First-principles data

Fe4Co (space group Fmmm); r2SCAN; volume of the conventional unit cell (Z = 4): 230.8 Å³; volume per atom: 11.54 Å³